Formula & Symmetry & Theory & Result \\
\hline
monoclinic SnRuCe & No. 12 & PET-OMat-S (machine-learned potential) & unit cell volume 275.5 Å³; number of atoms in the cell 12 \\
face-centered cubic nickel & - & PBE & unit-cell volume 44.21 Å³; number of atoms in the cell 4 \\